Calculated properties

Calculations on tetragonal ScCu$_{3}$ in I4/mmm, #139 with r²SCAN yield a density of 7.05 g/cm^3, a decomposition energy (negative if stable) of 71 meV atom⁻¹, a cohesive energy of the solid of 4.08 eV/atom and a density of states at the Fermi level of 0.38 per eV per atom. With GGA-PBEsol, we obtain for cubic NiIrZn$_{2}$ in Fm-3m, #225 an electrical resistivity at 300 K of 4.3 μΩ·cm. Calculations on vacancy-ordered double perovskite PtRb2Cl6 with GGA-PBEsol yield a lowest optical phonon frequency at Γ (imaginary shown as negative) of 48.66 cm-1. With PBEsol, harmonic, we obtain for hexagonal HfAuGa in P6$_{3}$mc, #186 (element: Au) a lowest zone-centre optic phonon wavenumber calculated with PBEsol (negative when imaginary) of 79 cm-1, a PBEsol maximum zone-center phonon frequency without the nonanalytic term of 215 cm-1, a minimum phonon wavenumber over wave vectors that double the unit cell (DFT-PBEsol, negative when imaginary) of 54 cm-1, a most negative phonon frequency (PBEsol, 0 if no imaginary modes) of 0 cm-1, a maximum phonon frequency (PBEsol) of 226 cm-1 and a PBEsol mean phonon frequency ⟨ω⟩ of 131 cm-1. Calculations on orthorhombic SrTa$_{2}$O$_{6}$ in Cmcm, #63 with r²SCAN yield a density of 7.05 g/cm^3, a decomposition energy (negative if stable) of 82 meV atom⁻¹ and a cohesive energy of the solid of 7.08 eV/atom. Calculations on hexagonal LaMgCu in P-62m, #189 with r²SCAN yield a density of 5.25 g/cm^3, a decomposition energy (negative if stable) of 8 meV atom⁻¹, a cohesive energy of the solid of 3.34 eV/atom and a density of states at the Fermi level of 0.90 per eV per atom. Calculations on cubic MnFeCoSi in F-43m, #216 with r²SCAN+rVV10 yield a density of 7.69 g/cm^3, a decomposition energy (negative if stable) of 62 meV atom⁻¹, a cohesive energy of the solid of 4.88 eV/atom and a density of states at the Fermi level of 0.30 per eV per atom. Calculations on rhombohedral BiSn$_{2}$Te$_{2}$ in R-3m, #166 with r²SCAN yield a net magnetization of 0.00 μB/atom. With r²SCAN, we obtain for orthorhombic NaGe$_{3}$P$_{3}$ in Pmc2$_{1}$, #26 a conduction-band effective mass of 0.42 m0. With r²SCAN+D4, we obtain for monoclinic (C$_{2}$H$_{3}$N)$_{2}$(I$_{2}$) in C2/m, #12 a net magnetization of 0.00 μB/atom. With r²SCAN+rVV10, we obtain for CsBiCl6 in Fm-3m a calculated band gap of 1.24 eV. With r²SCAN+rVV10, we obtain for cubic MnNi$_{6}$Ge in Fm-3m, #225 a volume of 11.0 Å³/atom.